1. Co5 Ge3 (space group Cmmm), -1.2% biaxial strain in the (010) plane: GAM DOS within ~0.2 eV of E_F 0.750 states/eV per atom, spin polarisation in the vicinity of the Fermi level -35.81 %, highest spin moment of any atom 0.895 μ_B
2. Pt6 Sn1 Zr1 (space group P4/mmm), Sn-site Ga, 1 in 4: DFT-PBEsol substitution energy E_sub -0.28 eV
3. Ca1 In4 Zn1 (space group Cmcm): DFT-r2SCAN interband contribution to ε_2 at 3 eV 11, interband contribution to ε_2 at 5 eV 2.7
4. Cu1 O1 Sc3 (space group Cmcm), (010) face, terminated by 2 Sc, with 2 Cu beneath: DFT-r2SCAN work function φ 2.83 eV
5. RbGaSiO4 (space group P31c): DFT-r2SCAN main component V_zz of the EFG tensor at Rb -2.82 ×10²¹ V/m², (V_xx − V_yy)/V_zz at the Rb site 0.00, Rb quadrupolar coupling constant C_Q (absolute value) 9.11 MHz, highest nuclear quadrupole resonance frequency of rubidium 4.56 MHz, main component V_zz of the EFG tensor at Ga 1.83 ×10²¹ V/m², (V_xx − V_yy)/V_zz at the Ga site 0.00
6. Al2 F9 Sc1 (space group P-3m1), n-type conduction: r2SCAN+SOC (remark: The electrons are so heavy that they may hop rather than move in bands, which the calculation assumes) Seebeck coefficient S at T = 300 K and doping concentration 1e+18 cm⁻³ -886 μV K⁻¹, Seebeck coefficient S at T = 300 K and doping concentration 1e+19 cm⁻³ -688 μV K⁻¹, Seebeck coefficient S at T = 300 K and doping concentration 1e+20 cm⁻³ -489 μV K⁻¹, Seebeck coefficient S at T = 300 K and doping concentration 1e+21 cm⁻³ -290 μV K⁻¹
7. Bi2 Cl1 Er1 O4 (space group P4/mmm), (102) face, O-terminated, with O and Bi beneath: DFT-r2SCAN surface energy per unit area 0.61 J/m²
8. F3 H4 N1 Zn1 (space group P-4m2): DFT-HSE06 theoretical min. direct gap 7.74 eV